Task: estimate the r2SCAN+rVV10 result for HgC4N2H4Br2 [C2/m, monoclinic].
Answer: energy above the convex hull 249 meV per atom, cohesive energy (E_coh) 4.22 eV per atom, density 4.00 g/cm³ and formation energy per atom including spin-orbit coupling -0.104 eV per atom

Q: What does r2SCAN+rVV10 give for KLuPo2 [P63/mmc, hexagonal]?
A: The energy above the convex hull is 8 meV per atom, the cohesive energy (E_coh) is 3.88 eV per atom, the density is 7.23 g/cm³ and the formation energy per atom including spin-orbit coupling is -1.170 eV per atom.

Q: What does r2SCAN+rVV10 give for MgAl2Te4 [P-42m, tetragonal]?
A: The energy above the convex hull is 17 meV per atom, the cohesive energy (E_coh) is 3.43 eV per atom, the density is 4.36 g/cm³ and the formation energy per atom including spin-orbit coupling is -0.661 eV per atom.

Q: What does r2SCAN meta-GGA give for Rb4CuZn3F12 [I4/mmm, tetragonal]?
A: The energy above the convex hull is 12 meV per atom, the cohesive energy (E_coh) is 3.79 eV per atom and the density is 4.96 g/cm³.

Task: estimate the r2SCAN+rVV10 result for K2YP2S7 [C2].
Answer: energy above the convex hull 16 meV per atom, cohesive energy (E_coh) 4.10 eV per atom and density 2.44 g/cm³

Task: estimate the r2SCAN+U+rVV10 result for RbKFe2I8 [C2/m, monoclinic].
Answer: energy above the convex hull 96 meV per atom, density 3.90 g/cm³ and formation energy per atom including spin-orbit coupling -0.693 eV per atom

Q: What does r2SCAN meta-GGA give for CaLa2O4 [Fd-3m, cubic]?
A: The energy above the convex hull is 158 meV per atom, the cohesive energy (E_coh) is 6.44 eV per atom and the density is 4.86 g/cm³.

Task: estimate the r2SCAN meta-GGA result for Rb3GdSb2O6 [P-3m1, trigonal].
Answer: energy above the convex hull 0.0 meV per atom, cohesive energy (E_coh) 4.50 eV per atom, density 5.08 g/cm³ and formation energy per atom including spin-orbit coupling -2.127 eV per atom

Task: estimate the r2SCAN+rVV10 result for RbTlAg2Cl4 [I222].
Answer: energy above the convex hull 39 meV per atom, cohesive energy (E_coh) 3.02 eV per atom, density 4.89 g/cm³ and formation energy per atom including spin-orbit coupling -1.154 eV per atom

Task: estimate the r2SCAN+rVV10 result for Cs4CuP2Cl12 [C2/m, monoclinic].
Answer: energy above the convex hull 0.0 meV per atom, cohesive energy (E_coh) 3.10 eV per atom and density 3.36 g/cm³

Task: estimate the r2SCAN+rVV10 result for C22H28Br2N4O2PdS2 [P-1, triclinic].
Answer: energy above the convex hull 165 meV per atom, cohesive energy (E_coh) 4.67 eV per atom and density 1.91 g/cm³

Q: What does r2SCAN meta-GGA give for Gd2(CN2)3 [R-3c, rhombohedral]?
A: The energy above the convex hull is 22 meV per atom, the cohesive energy (E_coh) is 6.29 eV per atom and the density is 3.87 g/cm³.

Task: estimate the r2SCAN meta-GGA result for TaAsO4 [Pc, monoclinic].
Answer: energy above the convex hull 59 meV per atom, cohesive energy (E_coh) 5.97 eV per atom, density 6.85 g/cm³ and formation energy per atom including spin-orbit coupling -2.269 eV per atom

Task: estimate the r2SCAN meta-GGA result for Ti2Ni2RhIrGa2 [P-4m2].
Answer: energy above the convex hull 39 meV per atom, cohesive energy (E_coh) 5.31 eV per atom, density 9.97 g/cm³ and formation energy per atom including spin-orbit coupling -0.696 eV per atom

Task: estimate the r2SCAN+rVV10 result for Au2InAsSe4 [P1, triclinic].
Answer: energy above the convex hull 122 meV per atom, cohesive energy (E_coh) 3.18 eV per atom, density 7.37 g/cm³ and formation energy per atom including spin-orbit coupling -0.148 eV per atom

Task: estimate the r2SCAN+U result for Ba2PuPoO6 [P-1, triclinic].
Answer: energy above the convex hull 0.0 meV per atom and density 8.08 g/cm³